r2SCAN+rVV10 predicts that Sr6PoSe5 (C2/m) has a volume of the unit cell (Z = 2) of 764.9 Å³ and a volume per atom of 31.87 Å³.
r2SCAN+rVV10 predicts that K4Ra2SnAs4 (P63) has a unit cell volume (Z = 6) of 2356 Å³ and a volume per atom of 35.70 Å³.
DFT-PBEsol gives TiWAl6 (Cmmm) a volume of the conventional unit cell of 241.0 Å³, a number of formula units Z of 2 and a volume per atom of 15.06 Å³.
MS-B86bl predicts that SbNbO4 (No. 88) has a cell volume V (Z = 4) of 310.4 Å³ and a volume per atom of 12.93 Å³.
r2SCAN+D3(BJ) predicts that C10H12N2O4 (No. 2) has a unit cell volume of 239.3 Å³ and a number of formula units Z of 1.
DFT-PBE predicts that cubic PbTiO3 (No. 221) has a unit cell volume of 62.51 Å³ and a number of atoms in the cell of 5.
hybrid DFT (HSE06) gives Ca3PbGe2O8 (C2) a unit cell volume (28 atoms) of 408.2 Å³.
DFT-PBEsol gives Ti2W2C3 (titanium tungsten carbide) (No. 65) a conventional cell volume (Z = 2) of 153.7 Å³ and a volume per atom of 10.98 Å³.
DFT (r2SCAN) predicts that BaPt2Sn2 intermetallic (No. 139) has a volume of the unit cell of 254.7 Å³ and a number of formula units Z of 2.
r2SCAN+rVV10 gives Ag3TeS (No. 2) a cell volume V (Z = 2) of 218.0 Å³ and a volume per atom of 21.80 Å³.
vdW-DF3-opt2 predicts that In5P3As2 (Imm2) has a unit-cell volume (20 atoms) of 542.2 Å³.
DFT-PBEsol gives Pb3O4 (lead oxide) (No. 55) a cell volume of 232.5 Å³ and a number of atoms in the cell of 14.